First-principles data

## amorphous Al61Si25B14 oxide
r2SCAN+rVV10 results
remark: a learned potential made the glass
dens.: 2.719 g/cm³
modulus of elasticity: 106 GPa
cation coordination number (mean): 4.18
average bond length: 1.718 Å
formation energy per atom: -3.02 eV atom⁻¹